First-principles data

When intermetallic Ir$_5$Ni in Amm2 is calculated with MACE-MPA-0 (machine-learned potential), the shear modulus (Hill average) is 135.4 GPa, the Young's modulus (Hill average) is 358.9 GPa, the Poisson's ratio (Hill average) is 0.326, the longitudinal speed of sound in a polycrystal is 5.086 km/s, the transverse speed of sound in a polycrystal is 2.587 km/s and the elastic Debye temperature is 358.5 K.

When Ag$_2$CuFeF$_7$ (silver copper iron fluoride) in C2/c is calculated with r2SCAN+U, the field gradient Vzz (Cu) is -21.9 ×10²¹ V/m², the field gradient's asymmetry (Cu) is 0.89, the quadrupole coupling size (Cu) is 117 MHz, the highest NQR line (Cu) is 65.5 MHz, the field gradient Vzz (Fe) is 3.87 ×10²¹ V/m² and the field gradient's asymmetry (Fe) is 0.97.

We ran r²SCAN on intermetallic La$_2$ZnIn in P4/mmm and found that its reflectance (450 nm) is 56 %, its reflectance (550 nm) is 62 %, its reflectance (633 nm) is 56 % and its reflectance (650 nm) is 56 %.

We ran r²SCAN on the N–O complex (N$_{\mathrm{Ge}}$–O$_{\mathrm{i}}$) in α-germanium and found that its binding energy (positive if they attract) (N_Ge(+1) + O_i(0) → N_Ge–O_i(+1)) is 0.73 eV, its binding energy (positive if they attract) (N_Ge(0) + O_i(0) → N_Ge–O_i(0)) is 0.78 eV and its binding energy (positive if they attract) (N_Ge(-1) + O_i(0) → N_Ge–O_i(-1)) is 0.84 eV.

We ran r2SCAN with spin–orbit coupling on HgAg$_4$Ge$_2$S$_7$ in Cc (remark: The undoped crystal's own electrons and holes change the coefficient by 10 μV/K or more up to 10¹⁹ per cm³ at 900 K, and the second set's often at heavier doping and lower temperature too. Those values, of which some even have their sign reversed, hang on the gap, and on giving electrons and holes the same relaxation time. r2SCAN usually makes a gap too narrow. HSE06 gives these bands a gap of 1.62 eV) and found that its undoped conductivity over relaxation time (600 K) is 0.00092 ×10¹⁸ per Ω m s and its undoped conductivity over relaxation time (900 K) is 0.032 ×10¹⁸ per Ω m s.

When KSrB$_3$H$_{12}$ in Pna2$_1$ is calculated with r²SCAN, the switching barrier upper bound is 209 meV/atom, the polar well depth upper bound is 134 meV/atom and the non-polar reference's energy above the crystal is 134 meV/atom.

When CsK2InCl6 in R3 is calculated with PET-MAD-S 1.6+D3(BJ) (machine-learned potential), the lowest optical phonon at the zone centre (negative if imaginary) is 36.26 cm⁻¹.

We ran evGW0@r2SCAN on a neutral vacant Br site (VBr) in CoTeBr in Cm (calculated in a cell of 36 atoms) (remark: doubtful) and found that its calculated widest gap near the Fermi level is 0.729 eV and its calculated gap between filled and empty levels is 0.729 eV.

We ran r²SCAN on a (11$\bar{2}$) slab of Ag$_2$NiO$_2$ (silver nickel oxide) in C2/m (AgO-terminated, with Ni beneath) and found that its outer atoms move out from slab middle (Ag) is 0.07 Å and its outer atoms move out from slab middle (O) is -0.03 Å.

When RuBaO$_4$F in P$\bar{1}$ is calculated with r²SCAN, the Curie Weiss temperature is -9.7 K.

When BiSb$_3$Te$_3$S$_3$ in Cm is calculated with r2SCAN+rVV10, the density is 5.88 g/cm³.

We ran r²SCAN on KBeAs (potassium beryllium arsenide) in Pnma and found that its energy above hull is 0.0 meV/atom, its cohesive energy is 3.07 eV/atom and its density is 2.79 g/cm³.